Within r2SCAN, Sc₂Zr₄Ti (space group R3m) is found to have a number of electrons per f.u. not assigned to any atom of 0.17.
Within r2SCAN+rVV10, BaN (space group Cmmm) is found to have a number of electrons per f.u. not assigned to any atom of 0.05.